Calculated properties

r2SCAN with HSE06 band edges run on AgScS₂ (P3̄m1), vacancy on the Sc sublattice finished: zero-phonon energy for electron capture at a centre of charge +1 = 1.18 eV, lattice relaxation energy for electron capture by the +1 charge state = 1.51 eV
r2SCAN+rVV10 run on B₇₀H₃₀ glass (density 2.133 g/cm³) (remark: a learned potential made the glass; the glass is under strong stress; the alloy has partly unmixed) finished: pressure = 17.4 GPa
HSE06 with spin–orbit coupling run on In0.3125Ga0.6875Sb/In0.1875Al0.8125Sb on In0.1875Al0.8125Sb(001) finished: electron barrier from the first layer into the second layer = 0.806 eV, hole barrier from the first layer into the second layer = 0.390 eV, theoretical Eg(first layer) = 0.286 eV, theoretical Eg(second layer) = 1.482 eV
r2SCAN+rVV10 run on Au2TeSe (Cm) finished: DOS at EF with SOC = 0.16 per eV per atom
HSE06 run on MgAl₂(PO₄)₃ (Cc) finished: max abs(m) in O atomic spheres = 0.29 μ_B
r²SCAN run on SrCuAu₁₁ (C2/m) finished: magnitude of the Cu quadrupole coupling constant = 15.8 MHz, highest NQR transition frequency for Cu = 8.64 MHz
the study of a defect (r2SCAN, along one configuration coordinate) run on MgV2O6 (C2/m), Zr on V's site finished: defect luminescence FWHM at 300 K = 0.56 eV, Huang–Rhys parameter S of the defect center = 13.1
r²SCAN run on V₃Pd₆Pt₂ (P1̄) finished: average volume per atom = 15 Å³ per atom
GGA-PBEsol run on CdZn₃Hg₂S₅Se (Cm), biaxial ε∥ = +3.6%, (001) plane (remark: without LO-TO splitting) finished: highest Γ-point phonon frequency = 302 1/cm
r²SCAN run on Y₂Au₄AlSi₃ (P4̄m2) finished: perceptual lightness L* = 76, a* (CIELAB colour) = 0.00, yellowness (b*) = -1, C* (CIELAB color) = 1
r2SCAN with HSE06 band edges run on Cu₂CdSiSe₂S₂ (C2), vacancy on the Cu sublattice, at the allowed chemical potentials that minimize its formation energy finished: formation energy in the 0 charge state with the Fermi level at the valence band maximum = 1.04 eV, formation energy in the -1 charge state with the Fermi level at the valence band maximum = 1.14 eV
r2SCAN+rVV10 run on monolayer SnS on Cd(0001) finished: energy per unit area to separate the interface into unrelaxed slabs = 0.504 J/m2, interface distance d = 3.18 angstrom, contact work function = 3.931 eV, VL shift on addition of the two-dimensional layer = -0.080 eV
r2SCAN+rVV10 run on film of HfSiS(001) (P4/nmm) on ZnS(100) (F4̄3m) (remark: this method failed a lab check: work of separation) finished: work of separation (WoS) = 0.33 J/m2
r2SCAN+rVV10 run on IrTe₆Br₃ (R3̄c) finished: hydrostatic pressure coefficient of the energy gap = -52.8 meV/GPa, theoretical hydrostatic deformation potential of the gap (dE_g/dlnV) = 1.23 eV, theoretical derivative of the smallest direct gap with respect to ln V = 0.42 eV, bulk modulus (K) = 23.3 GPa
r2SCAN+rVV10 with HSE06 band edges run on SrSnO₃(010) (Pnma)/RuS₂(100) (Pa3̄) heterojunction finished: hole barrier from the film into the substrate = -0.850 eV, electron barrier from the substrate into the film = 0.975 eV
HSE06 run on CdIn₂SnAs₄ (I4̄2m) finished: theoretical Eg = 0.3 eV
r2SCAN+rVV10 with HSE06 band edges run on Mo₂C(010) (Pbcn) on GaN(101̄0) (P6₃mc) (remark: this method failed a lab check: a barrier's change between two metals on one substrate) finished: Ec − EF at the interface = 0.70 eV, EF − Ev at the interface = 2.50 eV
r2SCAN+U+rVV10 run on KVI4 (P-1) finished: V spin moment magnitude (with SOC) = 2.08 μ_B
r²SCAN run on Rb₂Cd₃ZnF₁₂ (R3̄m) finished: cadmium 4d density of states at the Fermi energy per eV per cadmium atom = 0.21, zinc 3d density of states at the Fermi energy per eV per zinc atom = 0.50, fluorine 2p density of states at the Fermi energy per eV per fluorine atom = 0.27
r2SCAN+rVV10 run on film of CuCrO₂(011̄2) (R3̄m) on InGaP₂(100) (P4̄m2) [zincblende (110)] finished: work of separation (WoS) = 0.723 J/m2, shortest nearest-neighbor distance across the interface = 2.27 angstrom, dipole-induced potential shift at the interface = -0.130 eV
r2SCAN+rVV10 run on Ga₂Al₂GeSb₂Te (P2₁2₁2) finished: D_calc = 4.79 g/cm3, ΔE vs. competing phases = 13 meV atom⁻¹, atomization energy per atom = 3.44 eV/atom
r²SCAN run on BaAgAl (C2/m) (remark: metallic, and in good metals electrons carry most of the heat) finished: Pugh's ratio B/G = 2.42, vl = 3.31 km/s, shear sound velocity = 1.71 km/s, average sound velocity = 1.92 km/s, Debye characteristic temperature = 185 K, glass limit of κ_lat = 0.39 W/m·K
r2SCAN+rVV10 run on Ba₃Sr₃As₄P₂ (P6̄2m) finished: hydrostatic pressure coefficient of the energy gap = 6.7 meV/GPa, theoretical hydrostatic deformation potential of the gap (dE_g/dlnV) = -0.28 eV, theoretical derivative of the smallest direct gap with respect to ln V = 0.56 eV, bulk modulus (K) = 42.4 GPa
WC run on Ag3Cd (Pm-3m), on the lattice of Ag3In finished: density of states within about 0.2 eV of the Fermi energy = 0.279 states/eV per atom
r2SCAN+D3(BJ) run on ZrSnSe₄ (P2₁/m), 2D form, 2-layer stack finished: hole effective mass (harmonic mean over directions) = 0.316 m₀
r2SCAN, against HSE06's band edges run on CuAlZrSiN4 (Pc), C on N's site finished: acceptor level above the VBM = 1.17 eV, distance of the deepest charge transition level from the closer band edge = 1.17 eV
r²SCAN run on CaZrPt (P4/nmm) finished: ΔHf = -0.8 eV/atom
r2SCAN+rVV10 with HSE06 band edges run on CoSi₂(110)/1L PdS₂ (remark: the sheet didn't stay whole; this method failed a lab check: a barrier's change between two contacts, against spectra) finished: Ec − EF at the interface = 0.854 eV, EF − Ev at the interface = 1.383 eV
r2SCAN+rVV10 with HSE06 band edges run on Ba2GaGeN (P21/m), La on Ba's site, site 2e at 0.2 0.25 0.96 (remark: further charges may be stable) finished: ε(+1/0) − Ev = 0.37 eV, Ec − ε(+1/0) = 0.01 eV
BLYP run on Pb4FeSb6S14 (P21/c) (remark: it relaxed far from the starting structure) finished: spin magnetic moment μS on the iron atom = 3.26 μ_B
GGA-PBEsol run on Ni₇GaAs₂ (I4/mmm), biaxial ε∥ = +1%, (001) plane finished: average volume per atom = 12 Å³ per atom
r2SCAN with the coupling to phonons run on Y₂Zr₂N₃ (R3̄m), spin-orbit: if heavy finished: Sommerfeld coefficient γ (r2SCAN, SOC-corrected where applicable) = 13.44 mJ/(mol K²)